DFT results

Q: What does r2SCAN+rVV10 give for tetragonal TaO2(110) covered by hexagonal Ta2GaC(0001)?
A: The work of separation (WoS) is 3.15 J/m², the shortest nearest-neighbor distance across the interface is 1.96 Å and the interfacial contact potential is 0.80 eV.

Q: What does r2SCAN+rVV10 give for ordered GaTe0.5S2.5 (space group P1, no. 1)?
A: The G-modulus is 11 GPa and the Young modulus is 29 GPa.

Task: estimate the r²SCAN result for the lutetium iron carbide LuFeC2 (space group Amm2, no. 38).
Answer: volume magnetization μ_0M 0.43 T and spin polarization at the Fermi level -54 %

Q: What does r2SCAN with spin–orbit coupling give for p-type carriers in bismuth zinc fluoride BiZnF5 (space group C2/c, no. 15)?
A: The largest ratio of power factor to scattering time at room temperature is 26 ×10¹⁰ W/(m K² s), the largest ratio of power factor to scattering time at 600 K is 50 ×10¹⁰ W/(m K² s) and the largest ratio of power factor to scattering time at 900 K is 62 ×10¹⁰ W/(m K² s).

Task: estimate the LDA result for ZrS3 (zirconium trisulphide) (space group P2_1/m, no. 11) (ε_biax = -3.6% in the (001) plane).
Answer: E_strain 27.17 meV/atom and average in-plane normal stress (+ tensile, − compressive) -6.587 GPa

Q: What does r²SCAN give for CsSrRu4As4 (space group P4/mmm)?
A: The crystallographic density D_x is 6.91 g/cm³, the E_coh is 4.55 eV atom⁻¹ and the Fermi-level density of states is 0.38 per eV per atom.

Task: estimate the r2SCAN with spin–orbit coupling result for conduction electrons in sulvanite (Cu3VS4) (remark: The undoped crystal's own electrons and holes change the coefficient by 10 μV/K or more up to 10¹⁹ per cm³ at 900 K, and the second set's often at heavier doping and lower temperature too. Those values hang on the gap, and on giving electrons and holes the same relaxation time. r2SCAN usually makes a gap too narrow. HSE06 gives these bands a gap of 2.01 eV).
Answer: thermoelectric power at 900 K and a carrier density of 1e+18 cm⁻³ -106 μV K⁻¹, thermoelectric power at 900 K and a carrier density of 1e+19 cm⁻³ -607 μV K⁻¹, thermoelectric power at 900 K and a carrier density of 1e+20 cm⁻³ -426 μV K⁻¹ and thermoelectric power at 900 K and a carrier density of 1e+21 cm⁻³ -232 μV K⁻¹

Q: What does r²SCAN give for IrGa intermetallic (space group C2/m, no. 12)?
A: The plasma frequency is 4.81 eV, the rms electron group velocity at E_F is 4.20 ×10⁵ m/s, the ρλ is 10.5 ×10⁻¹⁶ Ω m², the smallest intraband plasma frequency is 3.76 eV, the maximum plasma energy ħω_p is 5.51 eV and the figure of merit ρλ along the optimal transport axis is 8.88 ×10⁻¹⁶ Ω m².

Task: estimate the r²SCAN result for MnNi5Ga4 intermetallic (space group P4/mmm, no. 123) (under 5 GPa pressure).
Answer: computed E_g 0.00 eV

Task: estimate the r2SCAN+rVV10 result for a film of W(110) on CaTiO3(100).
Answer: equilibrium interface separation d_eq 1.44 Å

Q: What does HSE give for Al2Se3 (dialuminum triselenide) (space group P3m1, no. 156)?
A: The computed lowest direct bandgap is 2.66 eV and the computed band gap with SOC is 2.10 eV.
Measurements on Al2Se3 (defect wurtzite, P63mc) find a band gap of 3.1 eV (300 K).

Task: estimate the r2SCAN+rVV10 result for the strontium magnesium bismuth fluoride SrMgBiF (space group P4/nmm, no. 129) (calculated at 600 K).
Answer: phonon thermal conductivity (κ_ph) 1.4 W m-1 K-1, lattice thermal conductivity without isotope scattering 1.4 W m-1 K-1, polycrystalline lattice thermal conductivity (100 nm grain size) 1.2 W m-1 K-1, lattice thermal diffusivity α_L 0.81 mm²/s, C_V 1.70 MJ/(m³ K) and heat-capacity-weighted relative anharmonic linewidth (% of phonon frequency) 5.8

Q: What does evGW0@r2SCAN give for SrGe3Te4 (space group Pm, no. 6)?
A: The onset of the high-absorption region (α ≥ 10/μm) is 1.295 eV, the reflectivity R(λ = 589 nm) is 48.31 %, the refractive index n (λ = 589 nm) is 4.371, the extinction coefficient at 589 nm is 2.231, the refractive index n (λ = 193 nm) is 1.196 and the extinction coefficient at 193 nm is 2.035.

Task: estimate the r²SCAN result for the manganese cobalt rhodium arsenide Mn3Co2RhAs3 (space group Amm2, no. 38).
Answer: mean atoms-in-molecules (AIM) charge on Mn 0.91 e, mean atoms-in-molecules (AIM) charge on Co 0.01 e, mean atoms-in-molecules (AIM) charge on Rh -0.52 e and mean atoms-in-molecules (AIM) charge on As -0.74 e

Task: estimate the HSE06 with spin–orbit coupling result for the CdS1−xTex (x = 0.5)/InAs1−xSbx (x = 0.3125) interface on a (110) CdS0.5Te0.5 substrate (remark: a layer has next to no gap).
Answer: valence band lineup (first layer measured from the second layer) -0.781 eV, computed bandgap of the first layer 1.338 eV and computed bandgap of the second layer 0.016 eV

Q: What does GGA-PBEsol give for the ordered HgSe0.2Te0.8 (100) surface (space group I-4, no. 82) (15.3-Å-thick slab)?
A: The surface electron affinity χ is 4.56 eV.